First-principles data

HfSi6C7 in No. 160 / SevenNet-0+D3(BJ) (machine-learned potential) / cell volume (hexagonal axes): 460.3 Å³ / number of atoms in the cell: 42
BiIn2GaO6 (bismuth indium gallium oxide) in No. 146 / DFT (r2SCAN) / unit cell volume (hexagonal axes, 30 atoms): 376.6 Å³